{"compound": "RbYS2(0001)/cubic GeTe(111)", "method": "r2SCAN+rVV10 with HSE06 band edges", "valence band offset (RbYS2 relative to GeTe) [eV]": -0.856, "conduction band offset (RbYS2 relative to GeTe) [eV]": 2.08}